DFT results

Formula; Symmetry; System; Method; E_vac − E_VBM [eV]
(110)-oriented SrAlO4B surface; #56; outermost layer O, subsurface O, from the bulk band edges; hybrid DFT (HSE06); 8.2